According to PBE, CaYAu₂ in Fm3̄m has a conventional cell volume of 375.8 Å³ and a number of atoms in the cell of 16.
According to HSE06, Pd₅Sn in R32 has a volume of the conventional unit cell (hexagonal axes) of 281.1 Å³, a number of formula units Z of 3 and a volume per atom of 15.62 Å³.